DFT results

PBEsol+DMFT predicts that the (110) surface of MnFe3PtPd in Pmm2 (4.3 Å film) has a largest lasting moment of a d shell in the paramagnet of 4.043 μB and a largest instantaneous moment of a d shell of 4.118 μB.

PBEsol+DMFT predicts that Co2Pt2NiAl5 in Amm2 has a largest lasting moment of a d shell in the paramagnet of 0.319 μB, a largest instantaneous moment of a d shell of 1.352 μB and a mass enhancement of the quasiparticles of 1.386.

PBEsol+DMFT gives Ba2TiRuO6 in Cmmm a largest lasting moment of a d shell in the paramagnet of 1.294 μB and a largest instantaneous moment of a d shell of 1.886 μB.

PBEsol+DMFT gives Co3PdTe8 in C2/m, monoclinic a largest lasting moment of a d shell in the paramagnet of 0.060 μB, a largest instantaneous moment of a d shell of 1.335 μB and a mass enhancement of the quasiparticles of 1.115.